First-principles data

According to DFT-r2SCAN, As2B3In2P3 (R3m, no. 160) has a volumetric mass density of 4.789 g/cm3, an average nearest-neighbor distance of 2.117 Å, a length of lattice vector a of 3.177 Å, a c lattice constant of 60.08 Å and a mean distance between the boron site and the 4 closest atoms of 1.969 Å. According to DFT-r2SCAN, Ta3NbFe2 (P4/mmm) has a lightness (L*) of 79, an a* value of 3, a CIELAB b* of 1 and a CIELAB chroma C* of 3. According to Stillinger-Weber (force field), ordered Hg0.4Zn0.6S0.4Te0.6 (Imm2, no. 44) (+1% strain applied along the [100] axis) has a frequency of the lowest Γ-point optical mode (negative values denote imaginary frequencies) of 38.53 1/cm. At the DFT-HSE06 level, BaCoO6Ru (P312, no. 149) shows a largest absolute integrated magnetization in any Ru atomic sphere of 0.61 μ_B.